Experimentally, CaMoO3 (perovskite type, Pnma) has a density of 5.171 g/cm³ (X-ray cell volume). r²SCAN+U predicts that CaMoO3 (P21/c) has a density of 5.09 g/cm^3 and a formation energy ΔE_cp relative to the most competing phases of -19 meV atom⁻¹.
PBEsol predicts that Ta3NbC4 (Pm-3m) has a density of 12.95 g/cm^3, a mean NN distance of 2.221 angstrom, a unit cell dimension a of 4.442 angstrom and a ⟨d⟩ from the Nb site to its 6 NNs of 2.221 angstrom.